First-principles data

Calculations on Sn4Ge7Si (P3m1) with HSE06 yield a volume of the unit cell (12 atoms) of 318.4 Å³. With PBEsol, we obtain for cubic V₃CuN (Pm3̄m, no. 221) a unit cell volume (Z = 1) of 57.35 Å³ and a volume per atom of 11.47 Å³. Calculations on rhombohedral MoSTe (R3m, no. 160) with PBE+D3(BJ) yield a cell volume V (hexagonal axes) of 181.2 Å³ and a number of atoms in the cell of 9. Calculations on monoclinic Sb₃GaS₄Te₂ (Cm, no. 8) with r²SCAN yield a unit cell volume (20 atoms) of 683.3 Å³. Calculations on Pt2Si3 (P63/mmc) with SevenNet-0 (machine-learned potential) yield a unit cell volume of 162.6 Å³ and a number of formula units Z of 2. With PBEsol, we obtain for tetragonal caesium superoxide a unit cell volume of 133.3 Å³, a number of atoms in the cell of 6 and a volume per atom of 22.22 Å³. Calculations on rh-indium sesquioxide with optB88-vdW yield a volume of the unit cell (hexagonal axes) of 393.6 Å³ and a number of atoms in the cell of 30. Calculations on CdZn2SeTe2 (I-4m2) with HSE06 yield a conventional cell volume (12 atoms) of 346.8 Å³ and a volume per atom of 28.90 Å³. With OFR2, we obtain for cubic CoPSe (cobalt phosphoselenide) (P2₁3, no. 198) a volume of the conventional unit cell of 171.3 Å³, a number of atoms in the cell of 12 and a volume per atom of 14.28 Å³. Calculations on cubic Rb₂LiYF₆ (Fm3̄m, no. 225) with SevenNet-l3i5 (machine-learned potential) yield a volume of the unit cell of 660.0 Å³ and a number of formula units Z of 4. Calculations on Rb2CdGeTe4 (I-42m) with r²SCAN+rVV10 yield a unit cell volume of 557.0 Å³ and a number of atoms in the cell of 16. With r²SCAN, we obtain for monoclinic Sn₂Si₃Ge (Cm, no. 8) a unit cell volume (Z = 2) of 299.3 Å³. Calculations on orthorhombic Ti₅Pd₄Cu (Pmmm, no. 47) with r²SCAN yield a cell volume (10 atoms) of 151.7 Å³. With r²SCAN, we obtain for rhombohedral Sr₂NiCu (R3m, no. 160) a volume of the unit cell (hexagonal axes) of 359.3 Å³ and a number of atoms in the cell of 12. With r²SCAN, we obtain for tetragonal CaCoZnGa₂ (P4/mmm, no. 123) a volume of the unit cell of 94.05 Å³ and a number of formula units Z of 1. With r²SCAN+rVV10, we obtain for orthorhombic Nd₂Hf₃O₈Cl₂ (Pbcn, no. 60) a cell volume of 948.6 Å³ and a number of atoms in the cell of 60. Calculations on tetragonal CdIn₂GeSb₄ (I4̄2m, no. 121) with HSE06 yield a volume of the unit cell (Z = 2) of 530.5 Å³. Calculations on monoclinic Rb₂AuAgSe₂ (C2/m, no. 12) with PBEsol yield a conventional cell volume (12 atoms) of 423.7 Å³ and a volume per atom of 35.31 Å³. Calculations on orthorhombic Au₃InSb₂ (Cmcm, no. 63) with PBEsol yield a unit cell volume of 545.9 Å³ and a number of atoms in the cell of 24. With SevenNet-l3i5 (machine-learned potential), we obtain for hexagonal MnCo (P6̄m2, no. 187) a conventional cell volume of 20.68 Å³ and a number of atoms in the cell of 2. Calculations on NaCl-type calcium monoselenide with PET-OMAD-S (machine-learned potential) yield a cell volume of 202.0 Å³ and a number of atoms in the cell of 8. Calculations on triclinic TeICl (P1, no. 1) with optPBE-vdW yield a unit cell volume of 221.9 Å³ and a number of formula units Z of 2. Calculations on tetragonal Zr₂InAl (P4/mmm, no. 123) with vdW-DF-cx yield a cell volume of 81.09 Å³, a number of formula units Z of 1 and a volume per atom of 20.27 Å³. With PBEsol, we obtain for Mg7NiO8 (P4/mmm) a conventional cell volume of 148.0 Å³ and a number of atoms in the cell of 16. With optB86b-vdW, we obtain for orthorhombic La₃B₂N₄ (Immm, no. 71) a unit cell volume of 253.3 Å³, a number of atoms in the cell of 18 and a volume per atom of 14.07 Å³. Calculations on orthorhombic Si₂CO₆ (C222, no. 21) with MACE-MPA-0 (machine-learned potential) yield a unit-cell volume of 212.9 Å³, a number of atoms in the cell of 18 and a volume per atom of 11.83 Å³. Calculations on monoclinic BC₃₅N₂ (Cm, no. 8) with r²SCAN+rVV10 yield a unit cell volume of 1347 Å³, a number of formula units Z of 4 and a volume per atom of 8.860 Å³. Calculations on MgCdS2 (R-3m) with HSE06 yield a conventional cell volume (hexagonal axes) of 292.9 Å³ and a number of atoms in the cell of 12. Calculations on orthorhombic BaLa₂In₂S₇ (Pbam, no. 55) with BEEF-vdW yield a volume of the unit cell (Z = 2) of 610.1 Å³. Calculations on Sc3AlN4 (Pm-3m) with SOGGA11 yield a volume of the conventional unit cell of 86.23 Å³ and a number of formula units Z of 1. With r²SCAN, we obtain for tetragonal Ti₂TaZn (P4/mmm, no. 123) a unit-cell volume (Z = 1) of 66.24 Å³. Calculations on cubic BiOF (bismuthyl fluoride) (F4̄3m, no. 216) with HSE06 yield a unit cell volume of 1124 Å³ and a number of formula units Z of 16.